Computed values

When V2SiO6 (Pnma) is calculated with r2SCAN+U, the net magnetic moment is 0.00 μB per formula unit. We ran r2SCAN meta-GGA on AuHf2P3O12 (R-3c, rhombohedral) and found that its net magnetisation per formula unit is 0.00 Bohr magnetons. When PtCa2I2 (R-3m, rhombohedral) is calculated with r2SCAN meta-GGA, the net magnetic moment is 0.00 μB per formula unit. We ran r2SCAN meta-GGA on FeNi2 (Cmmm) and found that its magnetic moment is 4.42 μB/formula unit. When TiHg (Pmma) is calculated with optB86b-vdW (remark: another spin order may be lower), the magnetic moment is 1.14 μB/formula unit. We ran r2SCAN meta-GGA on PtRh3Mn (P21/m, monoclinic) and found that its total magnetic moment is 0.00 μB per formula unit. We ran WC on inverse Heusler CoFe2Ge and found that its magnetic moment is 5.02 μB per formula unit. We ran r2SCAN meta-GGA on Cu3Ni4 (R3, rhombohedral) (remark: another spin order may be lower) and found that its magnetic moment is 2.00 μB per formula unit. We ran r2SCAN+D4 on TiSeBr (P21/m, monoclinic) and found that its total spin moment is 0.00 μB/formula unit. When Al6NiIr3Co2 (Pm, monoclinic) is calculated with DFT-LDA, the magnetic moment per formula unit is 0.29 μB. When SrGa2O4 (strontium gallate) (Pmmn, orthorhombic) is calculated with r2SCAN meta-GGA, the total spin moment is 0.00 μB/formula unit. We ran HSE06 hybrid DFT on Cu2Ga2TeSe3 (C2) and found that its net magnetic moment is 0.00 μB/formula unit. We ran r2SCAN+rVV10 on Cu6TaNbTe8 (P-4m2) and found that its net magnetic moment is 0.00 μB per formula unit. When Ni16Y6Si7 (Fm-3m, cubic) is calculated with DFT (PBE), the net magnetisation per formula unit is 0.00 Bohr magnetons. We ran r2SCAN+rVV10 on MnCa2BaSe4 (Cmcm, orthorhombic) and found that its total magnetic moment per formula unit is 0.00 μB. We ran r2SCAN+U on ZnMnSnO4 (P4122) and found that its magnetic moment per formula unit is 0.00 μB. We ran DFT (PBE) on Ti4Co2Si2Ge3 (Ibam, orthorhombic) and found that its net magnetic moment is 0.00 μB per formula unit. We ran r2SCAN meta-GGA on Zn20Ru2U (Fd-3m, cubic) and found that its total spin moment is 2.27 μB per formula unit. We ran r2SCAN+U on CsRbTl2Fe2Cr2V2O10(PO4)2 (P21/m) and found that its total spin moment is 0.00 μB per formula unit. When Mn7H4P6O24 (P-1, triclinic) is calculated with r2SCAN+U (remark: the magnetic order is undecided), the total magnetic moment is 5.00 μB per formula unit. We ran DFT (PBE) on PaB2 (P6/mmm, hexagonal) and found that its magnetic moment per formula unit is 0.00 μB. When MgZnAlNbO6 (R3) is calculated with r2SCAN meta-GGA, the magnetic moment is 0.00 μB per formula unit. We ran r2SCAN meta-GGA on RuScCaO6 (P-31c, trigonal) and found that its total spin moment is 1.00 μB per formula unit. When W3TeO12 (P1) is calculated with r2SCAN meta-GGA, the magnetic moment is 0.00 μB per formula unit. We ran r2SCAN meta-GGA on arsenopyrite iron sulfarsenide and found that its total magnetic moment per formula unit is 0.00 μB. When Ir8Ti2CsSb2 (P4/mmm, tetragonal) is calculated with r2SCAN meta-GGA, the magnetic moment is 0.00 μB/formula unit. We ran HSE06 hybrid DFT on GdOF (gadolinium oxide fluoride) (P4/nmm, tetragonal) (remark: other calculations of this phase find no net moment) and found that its total magnetic moment is 7.00 μB per formula unit. When TiLi3Cl6 (P2/m, monoclinic) is calculated with r2SCAN meta-GGA, the magnetic moment is 0.00 μB per formula unit. We ran r2SCAN+U on CrBO3 (chromium(III) borate) (Pnma, orthorhombic) and found that its magnetic moment is 0.00 μB/formula unit. We ran r2SCAN meta-GGA on SnZnSrSe4 (Fdd2, orthorhombic) and found that its total magnetic moment is 0.00 μB/formula unit. We ran r2SCAN+U on Li3Fe5O8 (P1) and found that its net magnetic moment is 3.00 μB per formula unit. We ran r2SCAN+rVV10 on Zn2Cd5Hg2Te3Se6 (C2, monoclinic) and found that its total magnetic moment per formula unit is 0.00 μB.